formula & space group & theory & result \\
\hline
GeO2 & Fm-3m & SevenNet-0 (machine-learned potential) & volume of the conventional unit cell 111.5 Å³; number of formula units Z 4 \\
PtCa$_2$K$_3$O$_6$ & No. 12 & r2SCAN meta-GGA & volume of the conventional unit cell (Z = 2) 353.5 Å³ \\
La2YScO6 & Amm2 & DFT (PBEsol) & volume of the conventional unit cell 294.6 Å³; number of atoms in the cell 20; volume per atom 14.73 Å³ \\
RbCa3ZnPAs2 & Pmm2 & HSE06 hybrid DFT & volume of the conventional unit cell (Z = 1) 252.9 Å³; volume per atom 31.61 Å³ \\
CaTiO3 & P4mm & r2SCAN+SOC & volume of the conventional unit cell (5 atoms) 58.35 Å³ \\
CGe$_3$Si$_6$ & No. 44 & HSE06 hybrid DFT & volume of the conventional unit cell (Z = 2) 376.4 Å³ \\
HfGeZr$_2$O$_8$ & No. 111 & SevenNet-l3i5 (machine-learned potential) & volume of the conventional unit cell (12 atoms) 133.1 Å³ \\
GeSiC3 & R-3m & r2SCAN+rVV10 & volume of the conventional unit cell (hexagonal axes) 308.0 Å³; number of atoms in the cell 30 \\
NaZn4Sb3 & P63/mmc & r2SCAN+rVV10 & volume of the conventional unit cell 388.2 Å³; number of formula units Z 2 \\
MgRhH3 & Pm-3m & DFT (PBEsol) & volume of the conventional unit cell (5 atoms) 41.85 Å³ \\
Bi$_2$LuLi$_3$ & No. 164 & r2SCAN meta-GGA & volume of the conventional unit cell 132.2 Å³; number of atoms in the cell 6 \\
Na$_3$HO & No. 161 & rev-vdW-DF2 & volume of the conventional unit cell (hexagonal axes, 30 atoms) 479.4 Å³; volume per atom 15.98 Å³ \\
Hg2Cd3Se3Te2 & R3m & DFT (PBEsol) & volume of the conventional unit cell (hexagonal axes, 30 atoms) 924.4 Å³ \\
GaAuLi$_2$ & No. 216 & DFT (PBEsol) & volume of the conventional unit cell (Z = 4) 235.2 Å³; volume per atom 14.70 Å³ \\
Zn$_2$CdTe$_3$ & No. 8 & r2SCAN meta-GGA & volume of the conventional unit cell (Z = 2) 367.6 Å³; volume per atom 30.64 Å³ \\
NbMo$_4$N$_4$ & No. 87 & SOGGA11 & volume of the conventional unit cell (Z = 2) 190.9 Å³; volume per atom 10.61 Å³ \\